Calculated properties

Compound, Space group, System, Method, Remark, Result
C10H8CdN2O4S, "P-421m, No. 113", conduction electrons, r2SCAN + spin-orbit coupling, "The electrons are so heavy that they may hop rather than move in bands, which the calculation assumes", S at carrier concentration 1e+18 cm⁻³ and T = 300 K -726 uV/K; S at carrier concentration 1e+19 cm⁻³ and T = 300 K -528 uV/K; S at carrier concentration 1e+20 cm⁻³ and T = 300 K -329 uV/K; S at carrier concentration 1e+21 cm⁻³ and T = 300 K -129 uV/K
MoMn2GeN, P4/mbm, -, r²SCAN, -, maximum sphere-projected spin moment 2.82 μB; E(best non-AM order) − E(best AM order) -13 meV per magnetic atom